Q: What does r²SCAN+D3(BJ) give for CoV2S6 (space group C2/m)?
A: The unit cell volume is 307.3 Å³ and the number of atoms in the cell is 18.